Calculated properties

HSE gives tetragonal Cs2BrF in P4/nmm a calculated Eg^dir of 5.45 eV, a calculated band gap with SOC of 5.27 eV and a calculated spin-orbit-corrected direct band-gap energy of 5.27 eV.